First-principles data

OsC4O4 (space group Ibam, no. 72)
functional: r2SCAN+rVV10+SOC
volume of the unit cell: 544.7 Å³
number of atoms in the cell: 36

ilmenite-type ZnGeO3 (space group R-3)
functional: r2SCAN
volume of the unit cell (hexagonal axes): 295.9 Å³
number of formula units Z: 6